Calculated properties

Ca2H2Mg5O24Si8 (space group C2/m) was studied in r²SCAN+SOC, where its valence-band spin-splitting energy equals 0.00 meV, its valence-band spin-splitting strength αv equals 0.00 eV Å, its spin splitting of the conduction band equals 0.00 meV and its conduction-band spin-splitting coefficient α equals 0.00 eV Å. Pb3STeSe (space group C2/m) (+2.4% biaxial strain in the (100) plane, other dimensions held) was studied in DFT-HSE06, where its average nearest-neighbor distance ⟨dNN⟩ equals 3.038 Å, its shortest Pb–neighbor distance in the first coordination shell equals 2.889 Å and its largest Pb–ligand distance in the first coordination shell equals 3.371 Å. Within DFT-r2SCAN, Er5Pt3 (space group P6_3/mcm) is found to have a number of electrons outside the atoms per formula unit of 0.10. RbNpCl5 (space group C2/c) was studied in r²SCAN+U, where its E_hull equals 26 meV atom⁻¹ and its volumetric mass density equals 3.31 g cm⁻³. Within r²SCAN+U, BiFeO4 (space group Cmmm) is found to have a Bader partial charge averaged over Bi sites of 2.62 e, a Bader partial charge averaged over Fe sites of 1.99 e and a Bader partial charge averaged over O sites of -1.15 e. Within DFT-HSE06, Cs2BiPaO6 (space group Fm-3m) is found to have a calculated Eg (direct) of 2.41 eV, a calculated band-gap energy (incl. SOC) of 1.98 eV and a calculated smallest direct gap including spin–orbit coupling (SOC) of 2.46 eV. Within r²SCAN with HSE06 band edges, a Be vacancy defect (Vac_Be) in Be2N2Sr (space group I4/mcm) is found to have a ZPL position for electron capture by a center of charge 0 of 1.62 eV, a Franck–Condon shift for electron capture at charge 0 of 0.54 eV, an average phonon energy ⟨ħω⟩ for electron trapping at a defect of charge 0 of 58 meV, a Huang–Rhys factor (lower bound) for electron capture in the 0 charge state of 9.2, a classical electron capture barrier ΔEb (initial charge 0) of 0.55 eV and a peak photon energy emitted if electron capture by the 0 charge state is radiative of 1.09 eV. V9W (space group P2_1/m) was studied in DFT-PBEsol, where its atomic volume equals 13.2 Å^3/atom. A (010) slab of Ca2CoO6Rh (space group P-1) (Ca-terminated, with O beneath) was studied in DFT-r2SCAN, where its electron work function equals 3.97 eV. Br4H2Pt (space group P-1) was studied in r²SCAN+rVV10 shifted to the HSE06 gap, where its static refractive index n(0) equals 2.09, its ε_inf equals 4.37, its refractive index n (λ = 589 nm) equals 2.17, its optical birefringence (λ → ∞) equals 0.301, its birefringence Δn at 589 nm equals 0.336 and its Abbe no. equals 17. calcium carbonate (CaCO3) (space group P-1) was studied in the RPA on two polymorphs, where its RPA correction to the energy difference E − E_start equals 0.0 meV atom⁻¹, its energy above the starting polymorph (RPA) equals 0.0 meV atom⁻¹ and its decrease in energy relative to the starting polymorph on applying the RPA equals 0.0 meV atom⁻¹. Within r²SCAN+D3(BJ)-ATM, a neutral Sc vacancy defect (Vac_Sc) (14-fold site) in P4Rh7Sc3 (space group C2/m) (28-atom cell, μi = μi(pure element)) (remark: doubtful: it includes the strain energy of another functional's geometry) is found to have a formation energy E_f of 3.95 eV.